Simulation summary

1. NiAs-type PtSb: SCAN unit cell volume 81.35 Å³, number of formula units Z 2